Calculated properties

| compound | space group | system | method | lattice thermal conductivity in its best direction at 300 K by the Boltzmann equation in PBEsol [W/(m K)] | mean lattice thermal conductivity with one isotope of each element at 300 K by the Boltzmann equation in PBEsol [W/(m K)] | share of the heat-carrying phonons' scattering that is by four-phonon collisions at 300 K by the Boltzmann equation in PBEsol [%] | free path beyond which half of the heat is carried at 300 K by the Boltzmann equation in PBEsol [nm] | lattice thermal conductivity along a at 300 K by the Boltzmann equation in PBEsol [W/(m K)] | lattice thermal conductivity along b at 300 K by the Boltzmann equation in PBEsol [W/(m K)] |
|---|---|---|---|---|---|---|---|---|---|
| Ag2Ga2Te3S | C2 | temperature: 300 | DFT-PBEsol | 1.39 | 1.26 | 23.1 | 29.0 | 1.29 | 1.39 |